HSE predicts that GaAl₃Mg₄As₄O₄ (space group P1, triclinic) has a conventional cell volume of 266.7 Å³ and a number of formula units Z of 1.